First-principles data

## trirutile-type MgTa2O6
MACE-MPA-0 (machine-learned potential) results
cell volume (18 atoms): 211.9 Å³

## HgZn2SeTe2 [Imm2]
r²SCAN results
cell volume (12 atoms): 344.0 Å³
volume per atom: 28.66 Å³

## TaCl3 [C2/m]
rVV10 results
cell volume (Z = 4): 373.9 Å³

## KPdNb3O9 [Pnc2]
r²SCAN results
cell volume (Z = 4): 707.3 Å³

## Sr3Ga3Ge2NbO14 [P321]
HSE06 results
cell volume (23 atoms): 313.3 Å³

## RuCoNiGe6 [P3m1]
SevenNet-l3i5 (machine-learned potential) results
cell volume (9 atoms): 141.2 Å³
volume per atom: 15.69 Å³

## Ba2MgInAu4Zn4 [C2/m]
r²SCAN results
cell volume: 547.1 Å³
number of atoms in the cell: 24
volume per atom: 22.80 Å³

## CaClI [C2/m]
rVV10 results
cell volume: 408.5 Å³
number of formula units Z: 4

## Zr2Cu4Si3Ge [Amm2]
PBEsol results
remark: doubtful: it relaxed to a cell whose proportions differ from the given one's by over 8%
cell volume: 286.1 Å³
number of formula units Z: 2

## half-Heusler TaRuSb
r²SCAN results
cell volume: 233.0 Å³
number of formula units Z: 4

## Ni3AuInBi [P3m1]
PBEsol results
cell volume: 91.77 Å³
number of atoms in the cell: 6

## Mg15Ni16CrO32 [I4/mmm]
r2SCAN+U results
cell volume (128 atoms): 1181 Å³

## SrFe2Ga5 [Immm]
PET-OMat-S (machine-learned potential) results
cell volume: 291.0 Å³
number of atoms in the cell: 16

## EuZn2 [Imma]
PET-OMat-S (machine-learned potential) results
cell volume: 268.3 Å³
number of formula units Z: 4
volume per atom: 22.36 Å³

## Sn3Si2C3 [Fmm2]
PET-MAD-S 1.6 (machine-learned potential) results
cell volume: 571.1 Å³
number of formula units Z: 4
volume per atom: 17.85 Å³

## Ni4S [P-421c]
r²SCAN results
cell volume: 108.8 Å³
number of atoms in the cell: 10

## Sr4H4I3Br [Pmm2]
r2SCAN+rVV10 results
cell volume (12 atoms): 295.2 Å³

## Hf5TiPdSb [Pmm2]
PET-OMat-S (machine-learned potential) results
cell volume (Z = 1): 161.6 Å³

## chalcopyrite ZnGeSb2 [I-42d]
PBEsol results
cell volume (16 atoms): 449.3 Å³

## CsPb3 [P63/mmc]
PBEsol results
cell volume (8 atoms): 313.4 Å³
volume per atom: 39.18 Å³

## Sc4Co2Sn5 [C2/m]
PBEsol results
cell volume (Z = 2): 447.2 Å³

## ordered Si0.375Ge0.625 [P-43m]
PW91 results
cell volume: 179.7 Å³
number of atoms in the cell: 8

## Li2GeO3 [P212121]
r²SCAN results
cell volume: 264.9 Å³
number of atoms in the cell: 24

## Zr3Pt2PdAlIn2 [Amm2]
MACE-MPA-0 (machine-learned potential) results
cell volume (18 atoms): 345.3 Å³
volume per atom: 19.18 Å³